DFT results

ordered MgGe0.5Si0.5N2 in No. 31, K interstitial defect by r2SCAN, against HSE06's band edges => donor level below the CBM 0.66 eV, energy separation between the deepest defect level and the nearest band edge 0.66 eV
LaAl3O6 (lanthanum aluminum oxide) in No. 15, H interstitial defect by r2SCAN, against HSE06's band edges => donor level below the CBM 1.70 eV, energy of the defect's acceptor level (E_VBM = 0) 4.00 eV, energy separation between the deepest defect level and the nearest band edge 1.70 eV, ΔE_form(H_i, q = +1, EF = E_VBM) for a H2 gas reservoir -2.54 eV
Bi2Ti4O11 in C2/m, Zn on Ti's site by r2SCAN, against HSE06's band edges => donor level below the CBM 2.57 eV, energy of the defect's acceptor level (E_VBM = 0) 0.95 eV, energy separation between the deepest defect level and the nearest band edge 0.95 eV
ordered Hf0.5Zr0.5O2 in No. 115, Na interstitial defect by r2SCAN, against HSE06's band edges => donor level below the CBM 0.75 eV, energy of the defect's acceptor level (E_VBM = 0) 5.22 eV
Zn3BeSe4 (zinc beryllium selenide) in No. 215, Bi substituting for Se by r2SCAN, against HSE06's band edges => donor level below the CBM 2.17 eV, energy of the defect's acceptor level (E_VBM = 0) 1.46 eV, energy separation between the deepest defect level and the nearest band edge 1.46 eV
C3H3O3N7 in No. 2, Sb substituting for O by r2SCAN+rVV10, against HSE06's band edges => donor level below the CBM 3.18 eV, energy of the defect's acceptor level (E_VBM = 0) 3.77 eV, energy separation between the deepest defect level and the nearest band edge 1.07 eV
GeSiS4 in I-4, Fe on Ge's site by r2SCAN, against HSE06's band edges => donor level below the CBM 3.08 eV, energy of the defect's acceptor level (E_VBM = 0) 1.26 eV, energy separation between the deepest defect level and the nearest band edge 1.26 eV